Computed values

When SnSi3 in P2/m, monoclinic is calculated with optPBE-vdW, the unit cell volume is 192.5 Å³, the number of formula units Z is 2 and the volume per atom is 24.06 Å³. When Sc2AsSe in C2/m, monoclinic is calculated with r2SCAN meta-GGA, the cell volume V is 491.0 Å³ and the number of formula units Z is 6. When SrZnSi in C2/m is calculated with r2SCAN meta-GGA, the cell volume is 263.9 Å³ and the number of atoms in the cell is 12. We ran r2SCAN+U on PdV2O6 in P-1, triclinic and found that its unit cell volume is 103.0 Å³ and its number of atoms in the cell is 9. When copper zinc tin selenide in C2, monoclinic is calculated with mBEEF, the volume of the unit cell is 373.9 Å³ and the number of atoms in the cell is 16. When KBaBiZrO6 in F-43m, cubic is calculated with DFT (PBEsol), the unit cell volume (Z = 4) is 580.4 Å³ and the volume per atom is 14.51 Å³. We ran HSE06 hybrid DFT on Sc3CoAg2 in Cmmm, orthorhombic and found that its conventional cell volume (Z = 4) is 442.0 Å³ and its volume per atom is 18.42 Å³. When MgCu2Sn2 in C2/m, monoclinic is calculated with AM05, the unit-cell volume (Z = 2) is 198.7 Å³. We ran r2SCAN+SOC on ZrTa2C2 in Immm, orthorhombic and found that its volume of the conventional unit cell is 139.3 Å³ and its number of atoms in the cell is 10. We ran r2SCAN+rVV10 on C16H22Cl2N2O6PdS2 in P-1 and found that its unit cell volume (Z = 1) is 538.6 Å³ and its volume per atom is 10.56 Å³. When Ba2Cu3Si5 in Ibam is calculated with r2SCAN meta-GGA, the cell volume V (Z = 4) is 760.8 Å³. We ran r2SCAN meta-GGA on Ca2Si5N8 in P21, monoclinic and found that its unit cell volume is 351.9 Å³ and its number of atoms in the cell is 30. When Pt2Cu3Ni3 in Fmmm is calculated with HSEsol (remark: doubtful), the unit-cell volume (Z = 4) is 396.3 Å³. We ran DFT (PBEsol) on molybdenum mononitride in P63/mmc, hexagonal and found that its cell volume V (Z = 4) is 78.38 Å³. We ran DFT (PBEsol) on ZrW in Fd-3m and found that its cell volume (Z = 8) is 286.7 Å³ and its volume per atom is 17.92 Å³. We ran DFT (PBEsol) on Sr3PbSn2O9 in P-3m1 and found that its unit cell volume (15 atoms) is 209.5 Å³. When hexagonal nickel monoselenide in P63/mmc, hexagonal is calculated with MACE-MPA-0 (machine-learned potential), the unit cell volume (Z = 2) is 62.36 Å³. When Cu3ReBr2F6 in C2/m, monoclinic is calculated with r2SCAN meta-GGA, the volume of the conventional unit cell (24 atoms) is 421.2 Å³. When ordered Si0.5Sn0.5 in Pmma, orthorhombic is calculated with r2SCAN meta-GGA, the cell volume V is 108.2 Å³, the number of atoms in the cell is 4 and the volume per atom is 27.05 Å³. We ran r2SCAN meta-GGA on SrCuO4 in P-1, triclinic and found that its volume of the conventional unit cell is 157.0 Å³ and its number of atoms in the cell is 12. We ran r2SCAN+rVV10 on Mg2Ge3O8 in P4332 and found that its unit cell volume is 556.9 Å³ and its number of formula units Z is 4. We ran DFT (PBEsol) on LaYTa2O8 in C2, monoclinic and found that its unit cell volume is 307.4 Å³, its number of formula units Z is 2 and its volume per atom is 12.81 Å³. We ran r2SCAN meta-GGA on Sr3CoO6 in C2/m and found that its unit cell volume is 275.9 Å³, its number of formula units Z is 2 and its volume per atom is 13.80 Å³. When La2RhGe3 in Pmm2, orthorhombic is calculated with r2SCAN meta-GGA, the cell volume is 138.2 Å³, the number of atoms in the cell is 6 and the volume per atom is 23.03 Å³. We ran r2SCAN meta-GGA on RuIrO4 in P-421m, tetragonal and found that its unit cell volume is 127.1 Å³ and its number of formula units Z is 2. We ran DFT-LDA on Al2Ga2PAsSb2 in Amm2, orthorhombic and found that its cell volume is 392.1 Å³ and its number of formula units Z is 2. We ran r2SCAN+rVV10 on PbZr4S8 in R-3m, rhombohedral and found that its unit cell volume (hexagonal axes) is 958.6 Å³ and its number of atoms in the cell is 39. When lanthanum dititanate in C2/m, monoclinic is calculated with DFT (PBEsol), the cell volume V is 357.1 Å³ and the number of formula units Z is 2. We ran DFT-LDA on SrPbAlNbO6 in F-43m, cubic and found that its cell volume is 460.2 Å³ and its number of formula units Z is 4. We ran PBE+D3(BJ) on BiSbTe3 in R3m and found that its cell volume V (hexagonal axes, Z = 3) is 484.9 Å³. We ran DFT (PBEsol) on NbIr8 in I4/mmm, tetragonal and found that its unit cell volume (18 atoms) is 257.9 Å³ and its volume per atom is 14.33 Å³. We ran HSE06 hybrid DFT on TaTi3O8 in R-3, rhombohedral and found that its unit-cell volume (hexagonal axes) is 353.7 Å³ and its number of formula units Z is 3.